DFT results

Crystal  Space group  Method  net magnetization [μB per atom]
La3Co2Sn7  Cmmm, No. 65  r²SCAN  0.12
B2 CsCl  -  r²SCAN0  0.00